Simulation summary

At the r2SCAN shifted to the HSE06 gap level, Rb3U2NpO9 in #164 shows an ordinary-ray index of refraction at a wavelength of 589 nm of 2.05 and a c-axis refractive index at 589 nm of 2.04.
At the DFT-r2SCAN level, Ca2AgGa3 in Cm shows a worst-axis ρ0λ of 26.4 ×10⁻¹⁶ Ω m².
According to DFT-r2SCAN, KBi(NO3)Cl3 in #14 has an electron effective mass me* at 17° from c of 5.7 m_e, an electron mass parallel to the b-axis of 7.8 m_e and a me* at 17° from the (100) plane normal of 9.4 m_e.
At the DFT-r2SCAN level, PbN3Cl in #11 shows a min. optical phonon freq. at Γ (imag. as negative) of 27.69 cm⁻¹, an orientationally averaged electronic relative permittivity εr,∞ of 4.858 and a mean long-wavelength refractive index of 2.204.
According to DFT-r2SCAN, La3Mg3Zn8 in Immm has a ħω_p of 3.01 eV, a Fermi velocity vF (rms) of 3.44 ×10⁵ m/s, an electrical resistivity times electron MFP of 21.8 ×10⁻¹⁶ Ω m², a min. plasma freq. of 2.43 eV, an ωp,max of 3.82 eV and a figure of merit ρλ along the optimal transport axis of 14.0 ×10⁻¹⁶ Ω m².
At the r2SCAN + SOC level, YFeSn3 in #38 shows a Fe orbital moment for magnetization along the b axis of 0.076 μB and a Fe orbital magnetic moment (spin quantization axis along c) of 0.075 μB.
At the DFT-r2SCAN level, NaBiCdO4 in #74 shows a hole effective mass along b of 1.2 m_e, a hole effective mass along the c axis of 12 m_e and an a-axis hole mass mh,a of 28 m_e.
At the r2SCAN+rVV10 and r2SCAN level, BaHgSe2 in #26 (remark: signs depend on the cell's orientation) shows a piezoelectric matrix element e15 (stress-charge form) of 0.34 C/m2, a piezoelectric matrix element e24 (stress-charge form) of 0.05 C/m2, a piezoelectric matrix element e31 (stress-charge form) of 0.30 C/m2, a piezoelectric matrix element e32 (stress-charge form) of -0.01 C/m2 and a piezoelectric matrix element e33 (stress-charge form) of 0.20 C/m2.
At the DFT-HSE06 level, Sn4GeSe5 in #79 shows a calculated electronic band gap of 0.52 eV.
According to DFT-PBEsol, InGa3P2Bi2 in Amm2 has a min. optical phonon freq. at Γ (imag. as negative) of 30.30 cm⁻¹.
According to PET-OMAD-S (machine-learned potential), SrYAl4 in #216 (-0.5% biaxial strain in the (110) plane) has a min. optical phonon freq. at Γ (imag. as negative) of 131.1 cm⁻¹.
According to vdW-DF, HfCdMg2 in #123 (on the lattice of TiCdMg2) has a calculated electronic band gap of 0.00 eV.
According to r2SCAN with HSE06 band edges, zinc-site lithium (Li_Zn) in Zn2GaPN4 in #82 (site 2c at 0 0.5 0.25) (remark: further charges may be stable) has a 300 K emission peak width (FWHM) for capture of a CBM electron by the 0 charge state of 0.55 eV.
According to r2SCAN+rVV10, C2H16N2Na4O16P4Zn in #2 has an EFG tensor eigenvalue Vzz for Zn of 2.84 ×10²¹ V/m², a (Vxx − Vyy)/Vzz at the Zn site of 0.43, a magnitude of e²qQ/h at the Zn site of 8.37 MHz, a highest ν_NQR(Zn) of 2.43 MHz, an EFG tensor eigenvalue Vzz for C of 3.43 ×10²¹ V/m² and a (Vxx − Vyy)/Vzz at the C site of 0.10.
According to r2SCAN+rVV10, 3R-CuCrO2(1-102) with a B1 KF(100) overlayer has a W_sep of 0.584 J/m^2, a shortest interfacial contact distance of 1.99 Å and a dipole potential step across the interface of -2.42 eV.
At the DFT-r2SCAN level, Rh4Ge3Si in #6 shows a number of electrons in occupied 3p states per Si atom of 2.6 and an occupied Si 3p band center relative to the Fermi level of -3.94 eV.
According to DFT-r2SCAN, Ba2SrAl in #123 has an EFG tensor eigenvalue Vzz for Ba of 2.93 ×10²¹ V/m², a (Vxx − Vyy)/Vzz at the Ba site of 0.00, a magnitude of e²qQ/h at the Ba site of 16.7 MHz, a highest ν_NQR(Ba) of 8.35 MHz, an EFG tensor eigenvalue Vzz for Sr of 1.98 ×10²¹ V/m² and a (Vxx − Vyy)/Vzz at the Sr site of 0.00.
At the DFT-r2SCAN level, CaPu2Se4 in I-42d shows a magnitude of the Pu spin magnetic moment with spin-orbit coupling of 4.69 μB and a net spin moment with SOC of 9.70 μB per formula unit.
At the DFT-r2SCAN level, Sc3Mg2Pt3 in #193 shows a NN Sc–Pt separation of 2.72 Å and a distance between nearest magnesium atoms of 2.73 Å.
According to PET-OMAD-S (machine-learned potential), MnP-type WP (+4.5% biaxial strain in the (001) plane) (remark: without LO-TO splitting) has a highest Γ-point phonon frequency of 413 cm⁻¹.
According to DFT-r2SCAN, RaEu2PdO5 in #127 has a density-of-states mass of conduction electrons of 7.2 m_e, an effective density of states in the conduction band at 300 K of 4.9e+20 cm^-3, an energy offset of the next same-spin conduction band of 0.00 eV, an energy separation to the opposite-spin conduction band minimum of 2.43 eV, a hole effective mass mp* of 6.8 m_e and a valence band DOS mass of 6.8 m_e.
According to DFT-r2SCAN, Ag2AuZn6 in #15 has a DOS at EF with SOC of 0.25 per eV per atom.
At the DFT-r2SCAN level, Hf2FePtSb2 in #122 shows a specific heat at constant volume at 298 K of 0.167 J g⁻¹ K⁻¹.
According to DFT-r2SCAN, TaNbWMn in F-43m has an average Bader volume of Ta of 15.3 Å^3, an average Bader volume of Nb of 14.2 Å^3, an average Bader volume of W of 19.7 Å^3 and an average Bader volume of Mn of 13.7 Å^3.